First-principles data

P4_2/mnm nickel fluoride (100) covered by Pm-3n trivanadium silicide (100); r²SCAN+rVV10 (remark: this method failed a lab check: work of separation); ideal work of separation: 2.14 J m⁻²
cobalt (0001) deposited on lanthanum aluminate (11−20); r²SCAN+rVV10 (remark: this method failed a lab check: a work of adhesion's change between two substrates); ideal work of separation: 1.37 J m⁻²; work of adhesion (limited to the metal's work of cohesion): 1.37 J m⁻²; wetting angle: 118 degrees
Pnnm bismuth oxysulfide (110) covered by Fm-3m platinum (111), fit 2; r²SCAN+rVV10 (remark: this method failed a lab check: work of separation); ideal work of separation: 1.38 J m⁻²
Pnnm NiSb2(010) on Pmc21 ScAlN2(100) [wurtzite (11-20)]; r²SCAN+rVV10 (remark: this method failed a lab check: work of separation); ideal work of separation: 1.02 J m⁻²
P4/nmm thorium oxyselenide (001) covered by P2_12_12_1 germanium difluoride (011); r²SCAN+rVV10; ideal work of separation: 0.38 J m⁻²; minimum atom–atom distance between film and substrate: 2.28 Å; interface dipole: -0.44 eV
Pn-3m SiC2N4 (110) covered by P6_3/mmc manganese arsenide (10-10); r²SCAN+rVV10 (remark: this method failed a lab check: work of separation); ideal work of separation: 0.740 J m⁻²
Pnma neodymium scandate (101) covered by Cmc2_1 strontium bismuth tantalate (100); r²SCAN+rVV10; ideal work of separation: 2.11 J m⁻²; minimum atom–atom distance between film and substrate: 2.16 Å; interface dipole: 2.41 eV
I4/mcm Ta2Ni (110) covered by Im-3m sodium (100); r²SCAN+rVV10; ideal work of separation: 1.62 J m⁻²; minimum atom–atom distance between film and substrate: 3.08 Å; work function difference (Na minus Ta2Ni): -1.30 eV
C2/m alumina (100) covered by P6_3mc beryllium oxide (10-10); r²SCAN+rVV10; ideal work of separation: 0.510 J m⁻²; minimum atom–atom distance between film and substrate: 2.14 Å; interface dipole: -0.416 eV
Fm-3m magnesium silicide (111) covered by Pnma molybdenum trioxide (100); r²SCAN+rVV10; ideal work of separation: 1.47 J m⁻²; minimum atom–atom distance between film and substrate: 1.69 Å; interface dipole: 3.35 eV
F-43m gallium arsenide (100) covered by P4/nmm praseodymium oxychloride (001); r²SCAN+rVV10; ideal work of separation: 0.515 J m⁻²; minimum atom–atom distance between film and substrate: 2.79 Å; interface dipole: -0.0944 eV
Pm-3m HoMg (110) covered by Fm-3m platinum (110), fit 2; r²SCAN+rVV10; ideal work of separation: 5.00 J m⁻²; minimum atom–atom distance between film and substrate: 2.47 Å; work function difference (Pt minus HoMg): 1.68 eV
R-3m RbLaO2 (0001) covered by P4_2/mnm germanium dioxide (110); r²SCAN+rVV10; ideal work of separation: 0.50 J m⁻²; minimum atom–atom distance between film and substrate: 2.78 Å; interface dipole: 3.64 eV
I-42m Cu2CdGeTe4 (110) covered by Fm-3m nickel (110); r²SCAN+rVV10 (remark: this method failed a lab check: work of separation); ideal work of separation: 2.35 J m⁻²
Fm-3m potassium selenide (110) covered by F-43m zinc sulfide (110); r²SCAN+rVV10; ideal work of separation: 0.631 J m⁻²; minimum atom–atom distance between film and substrate: 2.51 Å; interface dipole: 2.61 eV
Ia-3 gadolinium oxide (110) covered by Ia-3 dysprosium oxide (110); r²SCAN+rVV10; ideal work of separation: 3.05 J m⁻²; minimum atom–atom distance between film and substrate: 2.24 Å; interface dipole: 0.344 eV